r²SCAN predicts that SrLaFeMoO6 (#14) has a magnetic moment of 0.30 μB/atom. r²SCAN+rVV10 predicts that the potassium zirconium telluride K2ZrTe3 (#14) has an electron density of states mass of 1.0 m_e, an effective density of conduction states at 300 K of 2.6e+19 per cm³, a distance to the next conduction band of 0.01 eV, a hole mass of 0.78 m_e, a hole density of states mass of 4.5 m_e and an effective density of valence states at 300 K of 2.4e+20 per cm³. dielectric-dependent PBE0 predicts that a-Si0.9Ga0.1O1.42N0.35 on top of 4H-SiC (remark: a learned potential made the glass) has a calculated insulator gap of 7.388 eV. r²SCAN+U gives NpTaO4 (P2/c) an electrons per atom (filled shells, O 2p) of 4.8 and a band centre from the valence band top (filled shells, O 2p) of -5.00 eV. r²SCAN and PBEsol+U predicts that Ba2Cu2CoO2S2 (#139) has a static dielectric constant of 17.6. r²SCAN+rVV10 predicts that an Ir2P(100) (Fm-3m)/CaGa2As2(10-14) (R-3m) junction (remark: this method failed a lab check: work of separation) has a work of separation of 2.88 J/m². r²SCAN gives the neodymium rhodium germanide Nd4Rh4Ge3 (#15) a mean Bader charge (Nd) of 1.46 e, a mean Bader charge (Rh) of -1.07 e and a mean Bader charge (Ge) of -0.52 e. HSEsol predicts that intermetallic RuPt (#51) has a volume of 13.9 Å³/atom. r²SCAN gives intermetallic Sc4Ag3Ga2 (#12) a nearest neighbours (Ag–Ga) of 2.78 Å, a nearest neighbours (Sc–Ag) of 2.88 Å and a nearest neighbours (Sc–Ga) of 2.89 Å. WC gives rock-salt RbF (#225) (+2% [001] uniaxial strain) (remark: doubtful) a hole mass (harmonic mean over directions) of 2.707 m_e. r²SCAN+U predicts that the strontium copper palladium oxide SrCu2PdO4 (#40) has a largest atomic moment of 0.59 μB, a magnetisation of 0.00 T and a lead of parallel spins over the best other order of -47 meV per magnetic atom. r²SCAN gives BiSF (#186) a mean Bader basin volume (Bi) of 20.9 Å³, a mean Bader basin volume (S) of 29.7 Å³ and a mean Bader basin volume (F) of 14.7 Å³.